Calculated properties

tetragonal Ba3 Fe2 O5 Po1 [P4/mmm] was studied in r2SCAN meta-GGA, where its cell volume equals 200.9 Å³ and its number of formula units Z equals 1.
rhombohedral C4 Hf3 P1 Sc2 [R3m] was studied in PET-MAD-S 1.6 (machine-learned potential), where its unit cell volume (hexagonal axes) equals 409.1 Å³ and its number of formula units Z equals 3.
Within DFT (PBEsol), minrecordite CaZnC2O6 is found to have a unit-cell volume (hexagonal axes, Z = 3) of 320.5 Å³.
orthorhombic Pt1 Rh1 Sb1 [Pnma] was studied in r²SCAN+rVV10, where its cell volume V (Z = 4) equals 203.0 Å³ and its volume per atom equals 16.92 Å³.
tetragonal Be1 Cu2 Sn1 Te4 [I-4] was studied in r2SCAN meta-GGA, where its cell volume V equals 433.3 Å³ and its number of atoms in the cell equals 16.
Within r2SCAN meta-GGA, hexagonal As2 Ca1 Gd1 Pd2 [P63/mmc] is found to have a unit cell volume (Z = 2) of 251.4 Å³.
cubic As1 F6 Na2 Rb1 [Fm-3m] was studied in MS-PBEl, where its unit-cell volume (40 atoms) equals 821.6 Å³ and its volume per atom equals 20.54 Å³.
tetragonal Mo6 Ta1 [I4/mmm] was studied in HISS, where its unit cell volume (Z = 2) equals 219.2 Å³.
Within r2SCAN meta-GGA, tetragonal Mo1 Nb2 Pt1 [P4/mmm] is found to have a unit cell volume of 66.84 Å³ and a number of formula units Z of 1.
Within MACE-MPA-0 (machine-learned potential), SnGeCO [P3m1] is found to have a cell volume (4 atoms) of 67.07 Å³.
Within r2SCAN meta-GGA, cubic Na2MoO4 (sodium molybdate) [Fd-3m] is found to have a volume of the unit cell of 745.4 Å³, a number of atoms in the cell of 56 and a volume per atom of 13.31 Å³.
Within r2SCAN meta-GGA, Ta2MoAu [P4/mmm] is found to have a cell volume of 68.60 Å³ and a number of atoms in the cell of 4.
trigonal Bi2 Sc3 Te1 [P-3m1] was studied in r2SCAN meta-GGA, where its unit cell volume (6 atoms) equals 159.6 Å³.
Within MACE-MPA-0 (machine-learned potential), Fe2Co [I4/mmm] is found to have a conventional cell volume (Z = 2) of 70.28 Å³.
hexagonal Mo1 Pd5 [P-62m] was studied in r2SCAN meta-GGA, where its cell volume V (6 atoms) equals 89.03 Å³.
Within HSE06 hybrid DFT, Ag2ZnGeSe4 [I-42m] is found to have a unit cell volume (Z = 2) of 402.4 Å³.
PbBi2S4 [Pnma] was studied in r2SCAN meta-GGA, where its volume of the conventional unit cell equals 731.6 Å³ and its number of formula units Z equals 4.
Within HSE06 hybrid DFT, orthorhombic Ge1 Mg2 N4 Sn1 [Pmn21] is found to have a unit-cell volume of 202.7 Å³ and a number of formula units Z of 2.
Ti3Co2Au3 [P-62m] was studied in DFT (PBEsol), where its unit cell volume equals 116.9 Å³ and its number of atoms in the cell equals 8.
SiGe [Pmm2] was studied in PET-MAD-S 1.6 (machine-learned potential), where its cell volume equals 171.2 Å³ and its number of atoms in the cell equals 8.
body-centered cubic tin was studied in HSE06 hybrid DFT, where its conventional cell volume (2 atoms) equals 53.48 Å³ and its volume per atom equals 26.74 Å³.
orthorhombic Ga8 Rh3 Sr3 [Immm] was studied in r2SCAN meta-GGA, where its cell volume (28 atoms) equals 556.4 Å³.
Within SevenNet-l3i5 (machine-learned potential), orthorhombic Ni1 Ti3 [Cmcm] (remark: doubtful: it relaxed to a cell whose proportions differ from the given one's by over 8%) is found to have a unit cell volume (Z = 4) of 248.8 Å³ and a volume per atom of 15.55 Å³.
Within r2SCAN meta-GGA, monoclinic La4 N2 S1 Se2 [C2/m] is found to have a volume of the conventional unit cell (18 atoms) of 443.9 Å³ and a volume per atom of 24.66 Å³.
Within SG4, tetragonal Ga1 O4 Zn3 [I-42m] is found to have a unit cell volume (Z = 2) of 194.7 Å³.
Within r2SCAN meta-GGA, orthorhombic Co2 Ge2 Zn1 [Pmma] is found to have a unit-cell volume of 131.2 Å³ and a number of formula units Z of 2.
Within optB86b-vdW, monoclinic Br2 Cl1 Zr1 [C2/m] is found to have a volume of the conventional unit cell (Z = 4) of 454.4 Å³.
Within r²SCAN+rVV10, ScVAsSe2 [R-3m] is found to have a unit cell volume (hexagonal axes, 60 atoms) of 1278 Å³.
Within r2SCAN meta-GGA, beta-strontium cyanamide is found to have a volume of the unit cell (hexagonal axes, 12 atoms) of 206.9 Å³ and a volume per atom of 17.24 Å³.
orthorhombic Al1 Pd2 Sr2 [Fdd2] was studied in r2SCAN meta-GGA, where its conventional cell volume equals 986.4 Å³, its number of formula units Z equals 8 and its volume per atom equals 24.66 Å³.
TiCu3Al [Cmcm] was studied in r2SCAN meta-GGA, where its conventional cell volume (20 atoms) equals 259.6 Å³ and its volume per atom equals 12.98 Å³.
Within r2SCAN meta-GGA, orthorhombic As2 Ba2 Zn1 [Ibam] is found to have a conventional cell volume of 614.8 Å³, a number of atoms in the cell of 20 and a volume per atom of 30.74 Å³.